Formula; Space group; Theory; Electron DOS effective mass [m_e]; Effective density of states at the conduction band edge at 300 K [per cm³]; Energy separation to the next conduction band [eV]; Hole eff. mass [m_e]; mh* (DOS) [m_e]; Effective density of states in the valence band at 300 K [per cm³]
HgCd4Se5 (mercury cadmium selenide); P3m1; r2SCAN+rVV10; 0.069; 4.6e+17; 0.55; 0.99; 1.3; 3.8e+19